crystal	space group	theory	result
AlAs₅In₄	No. 119	PET-OMAD-S (machine-learned potential)	unit cell volume 542.0 Å³; number of atoms in the cell 20; volume per atom 27.10 Å³
CdIn₂O₆Si	No. 187	SevenNet-l3i5 (machine-learned potential)	unit cell volume 131.7 Å³; number of formula units Z 1
BeFe₂Se₄	No. 82	r2SCAN+rVV10	volume of the unit cell (Z = 2) 302.4 Å³; volume per atom 21.60 Å³
alpha-germanium telluride	-	DFT (PBE)	cell volume V (hexagonal axes, Z = 3) 168.7 Å³